Crystal & Symmetry & Method & Mean distance from the In site to its 12 nearest neighbours [Å] \\
\hline
ordered Ag$_3$Al$_{0.5}$In$_{1.5}$ & Cm & DFT-PBEsol & 3.015 \\